Simulation summary

CrCuF₆Rb [I4̄m2]; r²SCAN+U; total magnetic moment 0.00 μB/formula unit
CuGe2Pb3O6 [P4mm]; hybrid DFT (HSE06) (remark: doubtful: a missing or small moment may come from starting with too little spin, or none); total spin moment 0.00 μB per formula unit
ZnCr2ZrSe6 [P2/m]; r²SCAN+rVV10 (remark: the magnetic order is undecided); total magnetic moment 6.0 μB/formula unit
SSe₄Zn₅ [R3m]; HSE06+D3; net moment 0.00 μB/formula unit
Ba₂FeRuS₆ [Fm3̄m]; TASK (remark: another spin order may be lower); magnetic moment 7.84 μB/formula unit
Ba3Co10O17 [R-3m]; r²SCAN+rVV10; magnetic moment 2.70 μB/formula unit
B₂CaCe₂N₄ [Immm]; DFT (r2SCAN); total spin moment 0.00 μB/formula unit
Au₆MnTi [C2/m]; HSEsol; total magnetic moment 5.57 μB/formula unit